First-principles data

| formula | symmetry | theory | remark | result |
|---|---|---|---|---|
| cubic barium fluoride | Fm-3m, No. 225 | PET-OMAD-S (machine-learned potential) | - | unit cell volume (12 atoms) 233.4 Å³ |
| CaCuP2O7 | P21/c | HSE06+D3 | - | volume of the unit cell (44 atoms) 506.4 Å³ |
| Cs2Pb2AsP | R3m | HSE06 | - | volume of the unit cell (hexagonal axes, 18 atoms) 665.5 Å³ |
| Pd2ZnIn2 | Immm | r2SCAN | - | unit-cell volume (Z = 2) 180.9 Å³ |
| In₃GaAl₂Sb₆ | C222, No. 21 | r2SCAN | - | conventional cell volume 771.3 Å³; number of atoms in the cell 24 |
| carbon nitride imide (HC₂N₃) | - | r²SCAN+D3(BJ)-ATM | - | unit cell volume (24 atoms) 137.5 Å³ |
| CdTl₂Sb | P4/nmm, No. 129 | r2SCAN | - | unit cell volume 232.0 Å³; number of atoms in the cell 8 |
| ordered LiTe₀.₅S₁.₅ | P2₁/c, No. 14 | r2SCAN | - | cell volume (24 atoms) 495.8 Å³; volume per atom 20.66 Å³ |
| Ni₄Au₃ | I4/mmm, No. 139 | BEEF-vdW | doubtful: it relaxed to a cell whose proportions differ from the given one's by over 8% | unit cell volume (14 atoms) 200.5 Å³ |
| Al₄CoRu₃ | Im-3m, No. 229 | RPBE | - | unit cell volume 215.1 Å³; number of formula units Z 2 |
| ScAlO3 | R3c | MACE-MPA-0 (machine-learned potential) | - | unit cell volume (hexagonal axes, 30 atoms) 300.6 Å³ |
| CrHI | P6₃/mmc, No. 194 | PBE | - | conventional cell volume (Z = 2) 140.8 Å³; volume per atom 23.47 Å³ |
| antifluorite magnesium germanide | Fm-3m, No. 225 | RPBE | - | cell volume 272.5 Å³; number of atoms in the cell 12 |
| Nd₂Te₃O₁₂ | C2/c, No. 15 | r2SCAN | - | unit cell volume 958.8 Å³; number of formula units Z 4 |
| delafossite silver aluminate | R-3m, No. 166 | LDA | - | unit-cell volume (hexagonal axes, 12 atoms) 120.7 Å³ |
| InSn | P4/mmm, No. 123 | PBEsol | - | volume of the unit cell 52.20 Å³; number of atoms in the cell 2 |